Calculated properties

Within r2SCAN, Zr2(CN2)N2 in P-3m1 is found to have a unit cell volume (Z = 1) of 87.92 Å³.

Within r²SCAN+rVV10, Rb3Ce2PaS6 in #12 is found to have a volume of the unit cell (Z = 2) of 696.2 Å³.

scandium tantalate in #115 was studied in PBEsol, where its unit cell volume equals 62.53 Å³, its number of formula units Z equals 1 and its volume per atom equals 10.42 Å³.

Within r2SCAN, Ge3WN6 in #156 is found to have a unit-cell volume of 354.3 Å³ and a number of atoms in the cell of 30.

Within r2SCAN, Cr7N in C2/m is found to have a unit cell volume of 198.7 Å³ and a number of formula units Z of 2.

Within PET-OMAD-S (machine-learned potential), Cs2AgLaCl6 in #225 is found to have a unit cell volume of 1272 Å³ and a number of formula units Z of 4.

SbSeCl in #6 was studied in PET-OMAD-S+D3(BJ) (machine-learned potential), where its volume of the conventional unit cell equals 161.0 Å³ and its number of formula units Z equals 2.

Within optB88-vdW, TaTiC2 in #123 is found to have a volume of the unit cell (Z = 1) of 42.85 Å³ and a volume per atom of 10.71 Å³.

Within TM, Y2SiS in #123 is found to have a unit cell volume of 90.38 Å³, a number of formula units Z of 1 and a volume per atom of 22.60 Å³.

Ca2RuO4 in I4/mmm was studied in PBEsol, where its volume of the unit cell (Z = 2) equals 172.0 Å³.

Within MACE-MPA-0 (machine-learned potential), MgCdHg2Se4 in P3m1 is found to have a volume of the unit cell of 478.0 Å³, a number of formula units Z of 2 and a volume per atom of 29.88 Å³.

Within r²SCAN+rVV10, LiBiF4 in I41/a is found to have a cell volume (24 atoms) of 307.2 Å³.

MgZn3O4 in #156 was studied in r2SCAN, where its unit cell volume equals 94.88 Å³, its number of formula units Z equals 1 and its volume per atom equals 11.86 Å³.

Within PET-OMAD-S (machine-learned potential), hcp Hf in P63/mmc is found to have a unit-cell volume (2 atoms) of 43.43 Å³.

ScTa6Ge in #2 was studied in r2SCAN, where its volume of the unit cell equals 592.0 Å³, its number of formula units Z equals 4 and its volume per atom equals 18.50 Å³.

Within MACE-MPA-0 (machine-learned potential), ordered Ti0.5Hf0.5 in #123 is found to have a cell volume V (2 atoms) of 39.94 Å³.

Within r2SCAN, ZnIn7Ga2ON9 in #8 is found to have a unit-cell volume (Z = 2) of 572.4 Å³.

Within r2SCAN, CrB-type nickel monoboride is found to have a unit-cell volume (Z = 4) of 63.36 Å³.

Within PBE, sodium chloride is found to have a unit cell volume of 185.6 Å³ and a number of atoms in the cell of 8.

Mo3IrPt2 in #10 was studied in r²SCAN+D3(BJ), where its cell volume V equals 177.5 Å³ and its number of atoms in the cell equals 12.

CdO in F-43m was studied in PBEsol, where its conventional cell volume (8 atoms) equals 128.6 Å³.

VCu3 in #194 was studied in r2SCAN (remark: not the ground state), where its conventional cell volume (8 atoms) equals 99.14 Å³.

Within PBE, TaIr3 in #194 is found to have a unit cell volume of 241.6 Å³ and a number of atoms in the cell of 16.

K3Pu2O7 in #36 was studied in r²SCAN+U, where its volume of the unit cell equals 794.9 Å³ and its number of atoms in the cell equals 48.

Within PET-OMat-S (machine-learned potential), Gd2CoTiO6 in #225 is found to have a unit cell volume of 459.0 Å³, a number of formula units Z of 4 and a volume per atom of 11.48 Å³.

Within LDA, rutile niobium dioxide is found to have a cell volume V (Z = 2) of 70.48 Å³.

BaSr2As2 in #164 was studied in r2SCAN, where its conventional cell volume (Z = 1) equals 182.6 Å³.

CaPd2Cd in #225 was studied in PBEsol, where its volume of the unit cell (16 atoms) equals 293.7 Å³ and its volume per atom equals 18.36 Å³.

Within PET-OMat-S (machine-learned potential), ordered Ga0.6Al0.4P0.2Sb0.8 in #8 is found to have a unit cell volume (20 atoms) of 561.1 Å³.

Within SevenNet-0 (machine-learned potential), yttrium disilicide in #139 (remark: doubtful: it relaxed to a cell whose proportions differ from the given one's by over 8%) is found to have a unit cell volume of 115.8 Å³ and a number of formula units Z of 2.

Within r2SCAN, CaAu5Si2 in Immm is found to have a cell volume V (16 atoms) of 304.6 Å³.

MgSc3Co2 in #123 was studied in PBEsol, where its unit cell volume (6 atoms) equals 104.7 Å³.